{"formula": "Y2Cu2O5", "sg": "C2/m", "xc": "r2SCAN meta-GGA", "highest phonon frequency [cm-1]": 695, "highest longitudinal phonon frequency at gamma [cm-1]": 695, "mean phonon frequency [cm-1]": 309, "Debye temperature of the mean phonon frequency [K]": 594, "widest phonon gap [cm-1]": 7, "zero point energy [meV/atom]": 57.5}
{"formula": "Nd3AgSiS7", "sg": "P63, hexagonal", "xc": "r2SCAN meta-GGA", "highest phonon frequency [cm-1]": 566, "highest longitudinal phonon frequency at gamma [cm-1]": 565, "mean phonon frequency [cm-1]": 210, "Debye temperature of the mean phonon frequency [K]": 403, "widest phonon gap [cm-1]": 94, "zero point energy [meV/atom]": 39.1}
{"formula": "Ca3P2", "sg": "Ia-3, cubic", "xc": "r2SCAN+rVV10", "highest phonon frequency [cm-1]": 341, "highest longitudinal phonon frequency at gamma [cm-1]": 341, "mean phonon frequency [cm-1]": 195, "Debye temperature of the mean phonon frequency [K]": 375, "widest phonon gap [cm-1]": 0, "zero point energy [meV/atom]": 36.3}
{"formula": "Ba2SiTe4", "sg": "P21/m", "xc": "r2SCAN+rVV10", "highest phonon frequency [cm-1]": 371, "highest longitudinal phonon frequency at gamma [cm-1]": 371, "mean phonon frequency [cm-1]": 116, "Debye temperature of the mean phonon frequency [K]": 223, "widest phonon gap [cm-1]": 183, "zero point energy [meV/atom]": 21.6}
{"formula": "Ni(H2PO4)2·2H2O", "sg": "P21/c, monoclinic", "xc": "r2SCAN+U+rVV10", "highest phonon frequency [cm-1]": 3418, "highest longitudinal phonon frequency at gamma [cm-1]": 3418, "mean phonon frequency [cm-1]": 934, "Debye temperature of the mean phonon frequency [K]": 1792, "widest phonon gap [cm-1]": 1078, "zero point energy [meV/atom]": 173.7}
{"formula": "Ag3Mg2PtO6", "sg": "C2/m, monoclinic", "xc": "r2SCAN meta-GGA", "remark": "may be too low, without LO-TO splitting", "highest phonon frequency [cm-1]": 650}
{"formula": "chalcopyrite ZnSiAs2", "measured": "Debye temperature = 346.6 K (calorimetric, T to 0 K, heat capacity)", "xc": "r2SCAN meta-GGA", "highest phonon frequency [cm-1]": 419, "highest longitudinal phonon frequency at gamma [cm-1]": 408, "mean phonon frequency [cm-1]": 215, "Debye temperature of the mean phonon frequency [K]": 413, "widest phonon gap [cm-1]": 122, "zero point energy [meV/atom]": 40.1}
{"formula": "3R-AgGaO2", "xc": "r2SCAN meta-GGA", "highest phonon frequency [cm-1]": 699, "highest longitudinal phonon frequency at gamma [cm-1]": 687, "mean phonon frequency [cm-1]": 325, "Debye temperature of the mean phonon frequency [K]": 623, "widest phonon gap [cm-1]": 14, "zero point energy [meV/atom]": 60.4}